Within r²SCAN+rVV10, Br$_{3}$KLiTl [P2$_{1}$/m] is found to have a b-axis hole effective mass of 4.7 m_e and a m*$_{h}$ (5° off [101]) of 9.4 m_e.

Within r²SCAN+rVV10, C$_{14}$H$_{10}$O$_{2}$N$_{2}$Cl$_{2}$ [P$\bar{1}$] is found to have an effective hole mass along a direction 4 degrees from the crystallographic b axis of 3.0 m_e, a hole eff. mass (4° from bc-plane normal) of 3.9 m_e and a m$_{h}$ at 3° to the (001) plane normal of 34 m_e.

BaCoFO$_{4}$P [P2$_{1}$2$_{1}$2$_{1}$] was studied in r²SCAN+U, where its b-axis hole effective mass equals 30 m_e.

Within r²SCAN+rVV10, C18H20N2O14S2 [P-1] is found to have a b-axis hole effective mass of 4.2 m_e.